r2SCAN predicts that Co3Si in Pnma, No. 62 has a product of resistivity and electron mean free path along the least favourable axis of 36.5 ×10⁻¹⁶ Ω m² and a degree of spin polarization of the current of 17 %.
r2SCAN predicts that BaZn2GaP in I4mm, No. 107 has a product of resistivity and electron mean free path along the least favourable axis of 57.1 ×10⁻¹⁶ Ω m².
r2SCAN predicts that Ca4AuIn in C2/c, No. 15 has a product of resistivity and electron mean free path along the least favourable axis of 30.5 ×10⁻¹⁶ Ω m².
r2SCAN predicts that Cu8AuZn4 in Pmm2 has a product of resistivity and electron mean free path along the least favourable axis of 13.0 ×10⁻¹⁶ Ω m².
r2SCAN gives Tb2Pd2Sn in P4/mbm, No. 127 a product of resistivity and electron mean free path along the least favourable axis of 20.4 ×10⁻¹⁶ Ω m².
r2SCAN gives La2Cu4Ga3Si in P-4m2, No. 115 a product of resistivity and electron mean free path along the least favourable axis of 25.1 ×10⁻¹⁶ Ω m².
r2SCAN predicts that Zr3Cu4Ge6 in I4/mmm, No. 139 has a product of resistivity and electron mean free path along the least favourable axis of 48.1 ×10⁻¹⁶ Ω m².
r2SCAN predicts that Zr2RhAl3 in R-3m, No. 166 has a product of resistivity and electron mean free path along the least favourable axis of 17.8 ×10⁻¹⁶ Ω m².
r²SCAN+rVV10 predicts that CoCrTe4 in P2/m has a product of resistivity and electron mean free path along the least favourable axis of 51.7 ×10⁻¹⁶ Ω m².
r2SCAN gives MnPd2Ag in P4/mmm, No. 123 a product of resistivity and electron mean free path along the least favourable axis of 13.2 ×10⁻¹⁶ Ω m² and a degree of spin polarization of the current of 38 %.
r2SCAN gives Ca2TaIr3 in P6_3/mmc, No. 194 a product of resistivity and electron mean free path along the least favourable axis of 20.5 ×10⁻¹⁶ Ω m².